Compound & Symmetry & Theory & Electron density of states mass [m_e] & Effective density of conduction states at 300 K [per cm³] & Distance to the next conduction band [eV] & Hole mass [m_e] & Hole density of states mass [m_e] & Effective density of valence states at 300 K [per cm³] \\
\hline
La3NS3 & Pnma & r²SCAN & 0.64 & 1.3e+19 & 0.38 & 2.5 & 4.7 & 2.6e+20 \\